Computed values

formula & symmetry & functional & DOS at E$_F$ [per eV per atom] \\
\hline
Sc$_3$Te$_2$ & Pnma & r2SCAN & 0.42 \\
MgIrSn & P4/nmm & r2SCAN & 0.39 \\
La3NiSn7 & Amm2 & r2SCAN & 0.41 \\
Y$_6$PdGe$_2$ & P$\bar{6}$2m & r2SCAN & 0.67 \\
CaPdAu5 & I-4m2 & r2SCAN & 0.30 \\
Sc$_2$CuSi & Amm2 & r2SCAN & 0.49 \\
CrNiB$_3$ & Cmcm & r2SCAN & 0.28 \\
Ca$_2$Zn$_3$Al$_6$ & P$\bar{6}$2m & r2SCAN & 0.31 \\
Ta$_2$MoS$_6$ & Cm & r2SCAN+rVV10 & 0.42 \\
Pd4Au3In & I4/mmm & r2SCAN & 0.17 \\
ZnGa$_3$ & P4/mmm & r2SCAN & 0.37 \\
Sr$_2$Pd$_2$Pt & C2/c & r2SCAN & 0.31 \\
SrAg2Sn2 & P4/nmm & r2SCAN & 0.39 \\
YZr$_5$Ru$_6$ & Cmmm & r2SCAN & 0.24 \\
Zr2TaAl & P4/mmm & r2SCAN & 1.01 \\
FePd$_4$Au$_5$ & C2/m & r2SCAN & 0.53 \\
CaIrO3 & R-3c & r2SCAN & 0.32 \\
Nb6SnSb & Pm-3 & r2SCAN & 1.11 \\
Ti$_2$BiN & P6$_3$/mmc & r2SCAN & 0.45 \\
AgInGa$_2$ & P2$_1$/m & r2SCAN & 0.35 \\
Sr$_2$Ga$_3$Al$_5$ & Ibam & r2SCAN & 0.21 \\
BaCa$_2$RhIn & P4/mmm & r2SCAN & 0.48 \\
Pd$_2$PtZn$_6$ & C2/c & r2SCAN & 0.22 \\
CaLa$_2$Si$_6$ & P6/mmm & r2SCAN & 0.59 \\
TaAu$_5$ & P4/mmm & r2SCAN & 0.45 \\
Nb3Mn3C & I41md & r2SCAN & 0.46 \\
Mg$_{16}$AuZn$_{12}$ & Cm & r2SCAN & 0.31 \\
CrGa & R$\bar{3}$m & r2SCAN & 0.34 \\
La$_2$RhAg & R3m & r2SCAN & 0.48 \\
Ag8BiSe6 & R-3 & r2SCAN & 0.67 \\
HfN & P6$_3$/mmc & r2SCAN & 0.10 \\
Cs2LiNiBr6 & P-3m1 & r2SCAN+U+rVV10 & 0.28 \\